PBEsol, quasi-harmonic to first order, at constant pressure, with the electrons' part, if any predicts that ZnGaAl$_2$Sb$_4$ in I$\bar{4}$2m, #121 has an isobaric heat capacity C$_p$ at 300 K (PBEsol) of 190.4 J/(mol K).

PBEsol, quasi-harmonic to first order, at constant pressure, with the electrons' part, if any predicts that Yb$_2$InPb$_2$ in Cmmm, #65 has an isobaric heat capacity C$_p$ at 300 K (PBEsol) of 131.5 J/(mol K).

PBEsol, quasi-harmonic to first order, at constant pressure gives KLi$_2$NbO$_4$ in Ama2, #40 an isobaric heat capacity C$_p$ at 300 K (PBEsol) of 158.4 J/(mol K).

PBEsol, quasi-harmonic to first order, at constant pressure, with the electrons' part, if any predicts that AgZnIn$_4$ in I422, #97 has an isobaric heat capacity C$_p$ at 300 K (PBEsol) of 157.2 J/(mol K).

PBEsol, quasi-harmonic to first order, at constant pressure, with the electrons' part, if any predicts that NaZr$_2$TiN$_4$ in Cmmm, #65 has an isobaric heat capacity C$_p$ at 300 K (PBEsol) of 158.4 J/(mol K).

PBEsol, quasi-harmonic to first order, at constant pressure, with the electrons' part, if any gives Pr2MgAu5Hg2 in R-3m an isobaric heat capacity C$_p$ at 300 K (PBEsol) of 259 J/(mol K).

PBEsol, quasi-harmonic to first order, at constant pressure, with the electrons' part, if any predicts that CaB$_2$C$_4$ in Amm2, #38 has an isobaric heat capacity C$_p$ at 300 K (PBEsol) of 83.3 J/(mol K).

PBEsol, quasi-harmonic to first order, at constant pressure gives rocksalt tin antimonide (SnSb) in Fm$\bar{3}$m, #225 an isobaric heat capacity C$_p$ at 300 K (PBEsol) of 51.2 J/(mol K).

PBEsol, quasi-harmonic to first order, at constant pressure, with the electrons' part, if any predicts that TaNb$_4$Sb$_2$Te$_2$ in C2/m, #12 has an isobaric heat capacity C$_p$ at 300 K (PBEsol) of 218.7 J/(mol K).

PBEsol, quasi-harmonic to first order, at constant pressure, with the electrons' part, if any gives Cu3Au-type TiPt$_3$ an isobaric heat capacity C$_p$ at 300 K (PBEsol) of 98.4 J/(mol K).

PBEsol, quasi-harmonic to first order, at constant pressure, with the electrons' part, if any predicts that ZrGeSb in P4/nmm, #129 has an isobaric heat capacity C$_p$ at 300 K (PBEsol) of 73.2 J/(mol K).

PBEsol, quasi-harmonic to first order, at constant pressure gives t-lanthanum vanadate (LaVO4) an isobaric heat capacity C$_p$ at 300 K (PBEsol) of 114.0 J/(mol K).

PBEsol, quasi-harmonic to first order, at constant pressure predicts that Ag$_2$ZnCl$_4$ in Fd$\bar{3}$m, #227 has an isobaric heat capacity C$_p$ at 300 K (PBEsol) of 170.1 J/(mol K).

PBEsol, quasi-harmonic to first order, at constant pressure predicts that NbPS in Immm has an isobaric heat capacity C$_p$ at 300 K (PBEsol) of 67.5 J/(mol K).

PBEsol, quasi-harmonic to first order, at constant pressure predicts that Hf6Zr2N in P-3m1 has an isobaric heat capacity C$_p$ at 300 K (PBEsol) of 214.2 J/(mol K).

PBEsol, quasi-harmonic to first order, at constant pressure, with the electrons' part, if any gives Pr$_3$Ta$_2$N$_6$ in I4/mmm, #139 an isobaric heat capacity C$_p$ at 300 K (PBEsol) of 227 J/(mol K).

PBEsol, quasi-harmonic to first order, at constant pressure predicts that Cs$_4$SrCl$_6$ in R$\bar{3}$c, #167 has an isobaric heat capacity C$_p$ at 300 K (PBEsol) of 289 J/(mol K).

PBEsol, quasi-harmonic to first order, at constant pressure gives lanthanum arsenate (LaAsO4) in I4$_1$/amd, #141 an isobaric heat capacity C$_p$ at 300 K (PBEsol) of 114.6 J/(mol K).

PBEsol, quasi-harmonic to first order, at constant pressure, with the electrons' part, if any gives La$_2$Pt$_3$Ge$_5$ in Ibam, #72 an isobaric heat capacity C$_p$ at 300 K (PBEsol) of 247 J/(mol K).

PBEsol, quasi-harmonic to first order, at constant pressure, with the electrons' part, if any gives CsLuZn$_3$Te$_5$ in R3m, #160 an isobaric heat capacity C$_p$ at 300 K (PBEsol) of 245 J/(mol K).

PBEsol, quasi-harmonic to first order, at constant pressure, with the electrons' part, if any predicts that DyPdBi in F-43m has an isobaric heat capacity C$_p$ at 300 K (PBEsol) of 74.4 J/(mol K).

PBEsol, quasi-harmonic to first order, at constant pressure, with the electrons' part, if any gives Er$_2$Pd$_6$Be in Fm$\bar{3}$m, #225 an isobaric heat capacity C$_p$ at 300 K (PBEsol) of 212.4 J/(mol K).

PBEsol, quasi-harmonic to first order, at constant pressure, with the electrons' part, if any predicts that DyPd2In in Fm-3m has an isobaric heat capacity C$_p$ at 300 K (PBEsol) of 102.8 J/(mol K).

PBEsol, quasi-harmonic to first order, at constant pressure predicts that Rb$_2$Lu$_3$AuO$_6$ in R$\bar{3}$m, #166 has an isobaric heat capacity C$_p$ at 300 K (PBEsol) of 262 J/(mol K).